Simulation summary

* Co2VIn (P4/mmm): r2SCAN mean atomic volume 13.6 Å^3/atom
* SnHg2Zn2Te5 (R3m, #160): LDA mean atomic volume 32.6 Å^3/atom